Computed values

According to r2SCAN, LiTaNb2 (Cmme) has a bulk modulus B_0 of 83 GPa.

According to r2SCAN, AgCuZn2Au2Si2Te8 (P2) has a bulk modulus B_0 of 54 GPa.

At the r2SCAN level, Fe2Ga9 intermetallic (P21/c) shows a bulk modulus B_0 of 79 GPa.

At the r²SCAN+U+rVV10 level, the copper iron gallium oxide Cu2FeGa3O7 (R3m) shows a bulk modulus B_0 of 186 GPa.